Computed values

## trigonal Ge3S2Te4 (space group P3m1)
N12-SX results
computed band gap: 0.0 eV

## YCoGe (space group Pnma)
r2SCAN results
bulk modulus: 94 GPa

## orthorhombic Ac2MgGeO6 (space group Cmc2_1), ruthenium in an interstitial position
r2SCAN, against HSE06's band edges results
defect's donor level, below the conduction-band bottom: 1.86 eV
defect's deepest level, from the nearer band edge: 2.28 eV

## Sr2RhSbO6 (space group P21/c)
r2SCAN with spin–orbit coupling results
r2SCAN gap with the coupling: 0.79 eV

## rhombohedral CsCr(CO3)2 (space group R-3)
r2SCAN with spin–orbit coupling results
orbital moments (spins along c, Cr): -0.027 μB
orbital moments (spins along a, Cr): -0.027 μB

## Cs2RuCl2Br4 (space group I4/mmm), neutral Ru vacancy, 36-atom cell, from the pure elements
PBEsol results
formation energy: 4.1 eV

## Cu2ZnPbSe4 (space group I-42m)
MACE-MPA-0 (machine-learned potential) results
lowest optical phonon at the zone centre (negative if imaginary): 48.00 cm⁻¹

## hexagonal HfTaN2 (space group P6_3/mmc)
PBEsol results
volume: 11 Å³ per atom

## tetragonal AgSe3 (space group I4/mmm)
r2SCAN results
resistivity times mean free path along worst axis: 8.99 ×10⁻¹⁶ Ω m²

## hexagonal YGe (space group P6_3/mmc), hexagonal wurtzite as starting point
PBEsol results
formation energy: -0.3 eV per atom

## orthorhombic Rb2Pt3S4 (space group Fmmm), holes
HSE06 with spin–orbit coupling results
highest power factor over relaxation time (with a coefficient of at least 100 microvolt per K, 300 K): 4.1 ×10¹⁰ W/(m K² s)

## CdGeO3 ilmenite (space group R-3)
r2SCAN results
shear modulus: 61 GPa
Young's modulus: 163 GPa

## CaF2(110) with a Cr(110) overlayer
r2SCAN+rVV10 results
remark: this method failed a lab check: a work of adhesion's change between two substrates
work of separation: 0.72 J/m²
work of adhesion (at most twice the metal's surface energy): 0.72 J/m²
contact angle: 140 degrees

## cubic TaFeRu2 (space group Fm-3m), (111) slab, terminated by Ru over Ta
r2SCAN results
work function: 4.3 eV

## monoclinic Ag2As3 (space group C2/m), holes
r2SCAN with spin–orbit coupling results
remark: The undoped crystal's own electrons and holes change the coefficient by 10 μV/K or more up to 10¹⁹ per cm³ at 600 K and up to 10²⁰ at 900 K, and the second set's often at heavier doping and lower temperature too. Those values, of which some even have their sign reversed, hang on the gap, and on giving electrons and holes the same relaxation time. r2SCAN usually makes a gap too narrow. HSE06 gives these bands a gap of 0.75 eV
Seebeck coefficient at 600 K (doping 1e+18 per cm³): -75 μV/K
Seebeck coefficient at 600 K (doping 1e+19 per cm³): 390 μV/K
Seebeck coefficient at 600 K (doping 1e+20 per cm³): 284 μV/K
Seebeck coefficient at 600 K (doping 1e+21 per cm³): 102 μV/K

## Ta2O5(110) with a Cu(001) overlayer
r2SCAN+rVV10 results
remark: this method failed a lab check: a work of adhesion's change between two substrates
work of separation: 1.14 J/m²
work of adhesion (at most twice the metal's surface energy): 1.14 J/m²
contact angle: 116 degrees

## Os2Ge3 (space group Pbcn)
r2SCAN shifted to the HSE06 gap results
computed onset above band gap: 0.20 eV
onset of direct absorption at 10 per μm: 1.90 eV
direct absorption at 589 nm: 36 per μm
efficiency of an ideal solar cell 0.5 μm thick by direct absorption: 26.8 %

## SrSnO3 (space group R-3)
DD-RSH-CAM results
computed band gap: 5.9 eV
measured: SrSnO3 (orthorhombic perovskite, Pnma): band gap 4.27 eV (indirect)

## orthorhombic CaBi2 (space group Cmcm), (150) slab
r2SCAN+rVV10 results
work function: 3.7 eV

## tetragonal RuPt2AgAl2 (space group P-4m2)
HSE06 results
density of states within about 0.2 eV of the Fermi level: 0.421 states/eV per atom
shear modulus (Hill average): 24.50 GPa
Young's modulus (Hill average): 69.77 GPa
elastic constant C11: 165.2 GPa
elastic constant C12: 146.8 GPa
elastic constant C13: 145.3 GPa

## Hf4ZrN5 (space group I4/m), (310) surface
BEEF-vdW, on RPBE's structures results
adsorption energy of O by BEEF-vdW: -1.49 eV

## cubic Ta3Zn2N (space group P4_132), (111) slab, terminated by Zn over Ta3N and, on the other side, terminated by 3 Zn over 3 Ta
r2SCAN results
mean surface energy: 2.67 J/m²
mean tensile surface stress averaged over directions: 1.9 N/m

## trigonal Co2Zn2Si (space group P-3m1)
MACE-MPA-0 (machine-learned potential) results
lowest optical phonon at the zone centre (negative if imaginary): 136.5 cm⁻¹

## P2_13 ZrOS(110) grown on F-43m AlAs(110)
r2SCAN+rVV10 with HSE06 band edges results
valence offset (film less substrate): -2.04 eV
conduction offset (film less substrate): -0.539 eV

## rhombohedral MgIn2HfO6 (space group R3), -4.5% [11-20] uniaxial strain, lateral dimensions fixed
HSE06 results
lowest optical phonon at the zone centre (negative if imaginary): 129.3 cm⁻¹

## tetragonal Zr2PtSi2 (space group P4/mbm)
LDA results
computed band gap: 0.0 eV

## Zr6Cu7Zn16 (space group Fm-3m)
r2SCAN results
field gradient Vzz (Zr): 9.16 ×10²¹ V/m²
field gradient's asymmetry (Zr): 0.00
quadrupole coupling size (Zr): 39.0 MHz
highest NQR line (Zr): 11.7 MHz

## FrCuCrTe3 (space group P21/m)
r2SCAN+rVV10 results
magnetisation: 0.16 T
spin polarisation at Fermi level: 33 %

## monoclinic Mg2Pd2Pt3 (space group C2/m)
r2SCAN results
states at the Fermi level per eV per atom of its element (Pd 4d): 0.62
states at the Fermi level per eV per atom of its element (Pt 5d): 0.92

## KNaPtP2 (space group Cmcm)
r2SCAN results
gap slope with pressure: -242 meV/GPa
computed gap slope with log volume: 7.42 eV
computed least direct gap slope with log volume: 5.12 eV
hydrostatic bulk modulus: 30.7 GPa

## monoclinic PdV2O6 (space group C2/m)
r2SCAN results
electrons per atom (filled shells, Pd 4d): 8.4
band centre from the valence band top (filled shells, Pd 4d): -2.28 eV
electrons per atom (filled shells, V 3d): 2.9
band centre from the valence band top (filled shells, V 3d): -4.58 eV
electrons per atom (filled shells, O 2p): 4.8
band centre from the valence band top (filled shells, O 2p): -4.09 eV

## monoclinic Hf2ZrNi2Pd2P4 (space group Pm)
r2SCAN results
mean Bader basin volume (Hf): 13.1 Å³
mean Bader basin volume (Zr): 12.8 Å³
mean Bader basin volume (Ni): 11.9 Å³
mean Bader basin volume (Pd): 17.3 Å³
mean Bader basin volume (P): 18.6 Å³